Simulation summary

Sb$_4$Se$_3$S$_3$ in P2$_1$/m | AMSET (on r2SCAN's bands) | μ$_n$ (photodiode) 31.7 cm²/(V s) | μ$_h$ (photodiode) 10.3 cm²/(V s)